Calculated properties

Ti2Ni9Sn (space group P4/mmm) / DFT-r2SCAN / unscreened free-electron (Drude) plasma energy 1.96 eV / lowest principal unscreened plasma frequency 1.32 eV / lowest plasmon energy 14.87 eV / −ε1/ε2 at 633 nm 0.25 / solar absorptance of an opaque sample 35 % / T_vis of a 10 nm film 14 %